{"compound": "Na2CoGeO4", "space_group": "Pmn21", "method": "Boltzmann equation in r2SCAN+U", "remark": "without scattering by spins", "ratio of maximum to minimum directional lattice thermal conductivity at 300 K from the Boltzmann transport equation with r2SCAN+U": 2.23, "κ_lat along the lowest-conductivity axis (T = 300 K, BTE, r²SCAN+U) [W m⁻¹ K⁻¹]": 6.08, "average κ_lat (r2SCAN+U, 300 K) [W m⁻¹ K⁻¹]": 9.70}
{"compound": "Ni4TiGeO8", "space_group": "F-43m", "method": "Boltzmann equation in r2SCAN+U", "remark": "without scattering by spins", "ratio of maximum to minimum directional lattice thermal conductivity at 300 K from the Boltzmann transport equation with r2SCAN+U": 1.00, "κ_lat along the lowest-conductivity axis (T = 300 K, BTE, r²SCAN+U) [W m⁻¹ K⁻¹]": 26.38, "Tr(κph)/3 at 300 K from the phonon Boltzmann equation at the r2SCAN+U level [W m⁻¹ K⁻¹]": 26.38}